Simulation summary

Formula, Space group, Theory, Result
GeSi5C6, Pmm2, PBEsol, unit-cell volume (12 atoms) 127.0 Å³
magnesium zinc oxide Mg₂ZnO₃, "P4/mmm, tetragonal", HSE06, unit-cell volume (36 atoms) 340.2 Å³; volume per atom 9.450 Å³